Calculated properties

Q: What does SevenNet-l3i5 (machine-learned potential) give for Hg3S4Zn in Amm2, No. 38?
A: The unit cell volume is 403.2 Å³ and the number of formula units Z is 2.